PBEsol run on TiNiSi-type TiPtGe, -2.25% biaxial strain in (001), no Poisson relaxation (remark: doubtful: the average over energy may be far from the value at the Fermi level itself, and can even change the other way) finished: density of states N(E) averaged over approximately EF ± 0.4 eV = 0.418 states/eV per atom
r2SCAN run on GeIr2O5 (P-1) finished: ΔHf = -1.13 eV per atom
HSE06 run on ordered Hf0.5Zr0.5O2 (Pc), Ta_Hf–Al_Hf center, long-range-ordered alloy finished: metastable (-2/-3) thermodynamic transition level above the valence band edge = 5.29 eV, metastable (-2/-3) thermodynamic transition level below the conduction band edge = 0.29 eV
r2SCAN+rVV10 run on YSn3Se6 (P21/m), 119Sn Mössbauer parameters finished: ⟨δ⟩ relative to CaSnO3 or SnO2 = 2.65 mm/s